DFT results

compound  space group  case  theory  remark  result  experiment
CaLaCuZn  No. 216  -  r2SCAN  -  plasma frequency 3.86 eV; rms Fermi velocity 4.72 ×10⁵ m/s; resistivity times mean free path 16.6 ×10⁻¹⁶ Ω m²  -
NaYMgWO₆  No. 4  p-type conduction  HSE06 + SOC  The holes are so heavy that they may hop rather than move in bands, which the calculation assumes  Seebeck coefficient at 300 K (doping 1e+18 per cm³) 726 μV/K; Seebeck coefficient at 300 K (doping 1e+19 per cm³) 528 μV/K; Seebeck coefficient at 300 K (doping 1e+20 per cm³) 332 μV/K; Seebeck coefficient at 300 K (doping 1e+21 per cm³) 150 μV/K  -
Y₄W₂Ge₃C₃  No. 15  -  r2SCAN  -  states at Fermi level with spin-orbit coupling 0.35 per eV per atom  -
Sr₂MnSb₂(010) slab  No. 62  Sr₂MnSb₂ termination above SrSb, from the bulk band edges  HSE06  -  surface electron affinity 2.85 eV  -
hafnium (0001) [P6₃/mmc] grown on yttrium oxyfluoride (0001) [R-3m]  -  -  r2SCAN+rVV10  this method failed a lab check: work of separation  work of separation 0.910 J/m²  -
triplite-type Cd₂(PO₄)F  -  -  r2SCAN  -  electron density of states mass 0.41 m_e; effective density of conduction states at 300 K 6.6e+18 per cm³; distance to the next conduction band 2.05 eV; hole mass 3.4 m_e; hole density of states mass 4.6 m_e; effective density of valence states at 300 K 2.5e+20 per cm³  -
Mn2WGe  I4/mmm  -  r2SCAN  -  electrons per atom (filled shells, Mn 3d) 5.7; band centre from the Fermi level (filled shells, Mn 3d) -3.07 eV; electrons per atom (filled shells, W 5d) 5.3; band centre from the Fermi level (filled shells, W 5d) -2.89 eV; electrons per atom (filled shells, Ge 4s) 1.4; band centre from the Fermi level (filled shells, Ge 4s) -10.27 eV  -
Y₂MgAu₃Al₄  No. 115  -  r2SCAN  -  states at the Fermi level 0.42 per eV per atom  -
Cs₂BaI₄  No. 12  -  r2SCAN+rVV10  -  distance to the next valence band 0.27 eV  -
CdAlSbTe  No. 160  Li substituting for Cd (Li_Cd), defect formation energy minimized over growth conditions  r2SCAN+rVV10 with HSE06 band edges  -  formation energy with Fermi level in mid gap 0.27 eV  -
P-3m1 TiTe2(0001) on Fm-3m LaN(100)  -  -  r2SCAN+rVV10  -  shortest distance across 3.42 Å; interface dipole 1.80 eV  -
SrGe3Te4  Pm  on the lattice of BaGe3Te4  r2SCAN  -  median energy of the optical transitions 2.878 eV  -
RhV2S4  C2/m  -  r2SCAN  -  mean spins with what they induce (V) 1.82 μB  -
Ba₄Ag₄Si₂Te₉  No. 55  -  r2SCAN+rVV10  -  distance to the next valence band 0.31 eV  -
RbC₂O₂  No. 12  -  HSE06+BSE  -  binding energy of the lowest direct exciton 3.191 eV  -
NiAuTe  Cm  -  r2SCAN+rVV10  -  density 11.84 g/cm³; energy above competing phases 48 meV/atom; cohesive energy 3.83 eV/atom; states at Fermi level 0.49 per eV per atom  -
bixbyite In₂O₃  -  biaxially strained by +2.4% in the (001) plane  evGW0@PBEsol  -  computed band gap 1.58 eV  unstrained In2O3 (Ia-3): band gap 2.72 eV (single crystal, indirect, optical absorption)
TaFeB  No. 189  -  r2SCAN  -  net spin moment (with spin-orbit coupling) 0.34 μB per formula unit  -
MnRhTe  No. 216  -  r2SCAN  -  shear modulus 29.9 GPa; Young's modulus 82.6 GPa; Poisson ratio 0.38; density 8.20 g/cm³; hydrostatic bulk modulus 115 GPa; universal anisotropy index 0.16  -
stannite Cu₂CdSiTe₄  No. 121  -  Boltzmann equation in the hybrid HSE06  -  share of the lattice thermal conductivity that is tunnelling between modes at 300 K by the Boltzmann equation in HSE06 1.66 %; ratio of the best direction's lattice thermal conductivity to the worst's at 300 K by the Boltzmann equation in HSE06 1.30; lattice thermal conductivity in its worst direction at 300 K by the Boltzmann equation in HSE06 3.83 W/(m K); mean width of the phonons, as a share of their frequency, at 300 K by the Boltzmann equation in HSE06 1.49 %; mean lattice thermal conductivity in HSE06 at 300 K 4.6 W/(m K)  -
HgBeS₂  No. 31  -  HSE06  -  electronic permittivity 6.28; refractive index 2.51; birefringence 0.192; reflectance below the gap 0.185; electronic polarisability 11.7 Å³ per formula unit  -
MgNiGe  No. 62  -  r2SCAN  -  width of hyperbolic range 0.00 eV; mean interband ε2 from 800 to 2500 nm 38  -
RaSr₂MgSi₂O₈  No. 164  -  r2SCAN  -  field gradient Vzz (Mg) -0.035 ×10²¹ V/m²; field gradient's asymmetry (Mg) 0.00; quadrupole coupling size (Mg) 0.168 MHz; highest NQR line (Mg) 0.050 MHz; field gradient Vzz (Si) -2.60 ×10²¹ V/m²; field gradient's asymmetry (Si) 0.00  -
SmIr₂Si₂  No. 129  -  r2SCAN  -  energy of formation -1.14 eV/atom  -